DFT results

formula	symmetry	case	theory	lowest optical phonon at the zone centre (negative if imaginary) [cm⁻¹]
rhombohedral AlMgPSe	No. 160	-	hybrid DFT (HSE06)	79.55
tetragonal RhZrHf₂	No. 123	-0.8% uniaxial strain parallel to [110]	SG4	82.50